Simulation summary

r²SCAN gives the 2p core orbital of scandium in trigonal BiScUO$_6$ (bismuth scandium uranium oxide) (P$\bar{3}$1c, no. 163) (reference: scandium, in space group 194) a binding energy E$_B$ (E$_{VBM}$ = 0) of 398.91 eV, a binding energy shift ΔE$_B$ of 0.61 eV, an initial-state contribution to the core-level shift of -1.76 eV and a final-state relaxation component of ΔBE of 2.37 eV.
r²SCAN predicts that monoclinic Mn-Fe compound Mn$_7$Fe$_3$ (P2$_1$, no. 4) has a DOS(E$_F$) of 0.71 per eV per atom.
r²SCAN gives Ca2RhGa6 (C2/m) an intraband plasma frequency of 3.66 eV, a √⟨v_F²⟩ of 6.28 ×10⁵ m/s, a ρλ of 24.6 ×10⁻¹⁶ Ω m², a smallest intraband plasma frequency of 3.27 eV, a maximum plasma frequency of 3.93 eV and a resistivity × MFP along the best axis of 22.1 ×10⁻¹⁶ Ω m².
r2SCAN+rVV10 shifted to the HSE06 gap gives monoclinic SnTc$_2$F$_8$ (tin technetium fluoride) (C2/m, no. 12) a static index of refraction (electronic only) of 2.01, an electronic part of the relative permittivity (ε$_{el}$) of 4.04, an optical constant n at 589 nm of 2.10, a long-wavelength refractive-index anisotropy of 0.446, an optical anisotropy Δn (589 nm) of 0.543 and an Abbe number of 14.
r2SCAN+D4 predicts that LiThNTe (R-3m) has a m$_e$* of 0.50 m₀.
r2SCAN + SOC gives BiAl2S4 (P4/nnc) a Seebeck coefficient S (undoped, DOS scattering, 900 K) of 347 uV/K.
GFN1-xTB (tight binding) gives tetragonal Co-Nb compound CoNb$_6$ (I4/mmm, no. 139) a volume per atom of 17.2 Å^3/atom.
r²SCAN gives cubic La-Mg-Ir compound La$_4$MgIr (F$\bar{4}$3m, no. 216) an interstitial electron count per f.u. of 0.16.
the bands' velocities (r2SCAN, with PBEsol's spin-orbit correction) gives orthorhombic HfMoSi (hafnium molybdenum silicide) (Pnma, no. 62) a plasma frequency ω$_p$ (r²SCAN, with any spin-orbit correction) of 2.86 eV.
HSE predicts that monoclinic ordered YAgSe$_{1.5}$S$_{0.5}$ (Cm, no. 8) has a calculated band gap E$_g$ of 1.82 eV.
r²SCAN predicts that orthorhombic Y-Pd-Cu compound Y$_3$PdCu$_3$ (Imm2, no. 44) has an Y 4d electron count per atom (filled states) of 2.1, a mean energy of the filled yttrium 4d states measured from the Fermi level of -2.08 eV, a Pd 4d electron count per atom (filled states) of 9.3, a mean energy of the filled palladium 4d states measured from the Fermi level of -3.57 eV, a Cu 3d electron count per atom (filled states) of 9.7 and a mean energy of the filled copper 3d states measured from the Fermi level of -3.24 eV.
r²SCAN predicts that a (001) slab of monoclinic Ag$_2$AlF$_6$ (silver aluminum fluoride) (P2$_1$/c, no. 14) (top layer Ag, then F) has an isotropic surface stress f (tensile positive) of -0.2 N/m.
r²SCAN gives crystalline Hf$_3$AlN$_4$ in contact with amorphous ZrO$_2$ (remark: a learned potential made the glass; this method failed its lab check) a Φ$_m$,eff of 4.776 eV.
r²SCAN predicts that monoclinic Ca$_3$Hf$_2$Ge (calcium hafnium germanide) (Pm, no. 6) has a crystallographic density D$_x$ of 5.05 g/cc, an energy relative to competing phases of 68 meV/atom, a cohesive energy (E$_{coh}$) of 4.10 eV atom⁻¹ and a total DOS at the Fermi energy of 0.44 per eV per atom.
r2SCAN + SOC predicts that electrons in TmP5 (P21/m) (remark: The undoped crystal's own electrons and holes change the coefficient by 10 μV/K or more up to 10¹⁹ per cm³ at 600 K and up to 10¹⁹ at 900 K, and the second set's often at heavier doping and lower temperature too. Those values hang on the gap, and on giving electrons and holes the same relaxation time. r2SCAN usually makes a gap too narrow. In the DFT code and without spin-orbit coupling, HSE06 gives these bands a gap of 0.69 eV) has a thermopower S with 1e+18 carriers/cm³ at room temperature of -436 uV/K, a thermopower S with 1e+19 carriers/cm³ at room temperature of -242 uV/K and a thermopower S with 1e+20 carriers/cm³ at room temperature of -77 uV/K.
r²SCAN predicts that tetragonal CrMn$_2$InN (chromium manganese indium nitride) (P4/mmm, no. 123) has a σ$_{abs}$/V for a small spherical nanoparticle in water at λ = 400–700 nm of 16 μm²/μm³ and a σ$_{abs}$/V for a small spherical nanoparticle in water at λ = 700–1350 nm of 4.6 μm²/μm³.
r²SCAN predicts that monoclinic Mn-Ga compound MnGa$_6$(011) surface (P2$_1$/m, no. 11) has a surface energy γ of 0.66 J m⁻².
r²SCAN predicts that ScNiGaN (P4/nmm) has a d$_{NN}$(Ga–N) of 1.97 Å, a d$_{NN}$(Sc–N) of 2.09 Å and a d$_{NN}$(Ni–Ga) of 2.34 Å.
r²SCAN gives orthorhombic Ti$_3$CS (Cmcm, no. 63) an interband contribution to ε$_2$ at 3 eV of 12 and an interband contribution to ε$_2$ at 5 eV of 9.1.
r2SCAN+rVV10 predicts that orthorhombic SrSbAs (Cmm2, no. 35) has an interband contribution to ε$_2$ at 0.5 eV of 27, an interband contribution to ε$_2$ at 0.75 eV of 25, an interband contribution to ε$_2$ at 1 eV of 23, an interband contribution to ε$_2$ at 1.25 eV of 33, an interband contribution to ε$_2$ at 1.5 eV of 21 and an interband contribution to ε$_2$ at 2 eV of 11.
r2SCAN+rVV10 predicts that FeP$_2$ (101) on top of GaP (100) has a separation work of 1.82 J m⁻², a closest atomic contact across the interface of 2.27 Å and an interface dipole barrier of 0.660 eV.
HISS gives the (001) surface of LaVO4 (I41/a) (5.9 Å film) a calculated E$_g$^dir of 5.751 eV.
HSE predicts that a defect pair of a Mo dopant on an In site and a F dopant on an O site in cubic indium oxide has an association energy (Fermi level at the host's own trapped hole's level, > 0 is attractive) of -1.13 eV, an association energy (Fermi energy at mid-gap, > 0 is attractive) of -1.13 eV, an association energy (Fermi energy at the conduction band edge, > 0 is attractive) of -0.48 eV and an association energy (neutral defects, > 0 is attractive) of -0.48 eV.
r2SCAN+rVV10 gives cubic indium nitride (Pm$\bar{3}$n, no. 223) a shear modulus of 35 GPa and an elastic modulus of 96 GPa.
r2SCAN+rVV10 predicts that monoclinic TlMgAuSe$_2$ (thallium magnesium gold selenide) (P2/c, no. 13) has an a-axis hole effective mass of 0.49 m₀, a hole effective mass along the b axis of 0.78 m₀ and a hole effective mass m$_h$* normal to the (001) plane of 1.2 m₀.
r²SCAN gives tetragonal Hf-Pd-Al compound Hf$_2$Pd$_2$Al (P4/mbm, no. 127) an average interband ε₂ between 800 and 2500 nm of 36.
MACE-MPA-0 (machine-learned potential) gives tetragonal Sc-Pd-Cu compound Sc$_3$Pd$_2$Cu (P4/mmm, no. 123) a G$_{VRH}$ of 37.49 GPa, an E$_{VRH}$ of 99.01 GPa, an elastic stiffness c11 of 131.3 GPa, an elastic stiffness c12 of 72.60 GPa, an elastic stiffness c13 of 69.68 GPa and an elastic stiffness c33 of 140.7 GPa.
PBEsol+DMFT gives ZrRhNiCu (Pmmm) (+1.5% uniaxial strain along [001]) a largest lasting magnetic moment of any d shell in the paramagnetic regime of 0.000 μB, a largest instantaneous d-electron local moment of 1.177 μB and a mass enhancement m*/m of 1.058.
r2SCAN+rVV10 gives glassy 55.1ZnO·32.6SnO$_2$·6.7Al$_2$O$_3$·5.6Ga$_2$O$_3$ (remark: a learned potential made the glass; this method failed its lab check; its conductivities tend to be low) a thermal conductivity at room temperature from Allen-Feldman theory of 0.777 W/(m K) and a thermal diffusivity a (T = 300 K) of 0.300 mm²/s.
r²SCAN predicts that tetragonal Ti$_4$VSi$_3$ (titanium vanadium silicide) (I4/mcm, no. 140) has a titanium electric field gradient (V$_{zz}$) of -0.94 ×10²¹ V/m², an EFG asymmetry parameter η at the Ti site of 0.87, a Ti quadrupolar coupling magnitude of 5.63 MHz, a highest ν$_{NQR}$(Ti) of 1.11 MHz, a vanadium electric field gradient (V$_{zz}$) of -3.46 ×10²¹ V/m² and an EFG asymmetry parameter η at the V site of 0.00.
r²SCAN gives N on P's site next to Si on Ga's site in zinc-blende GaP (F-43m) a donor level (+/0) above E$_v$ of 1.41 eV and an acceptor level (0/-) above E$_v$ of 1.57 eV.
r2SCAN+rVV10 gives monoclinic CsPCl$_4$ (C2/m, no. 12) an energy above the ground-state hull of 65 meV/atom, a cohesive energy (E$_{coh}$) of 2.90 eV atom⁻¹ and a crystallographic density D$_x$ of 2.55 g/cc.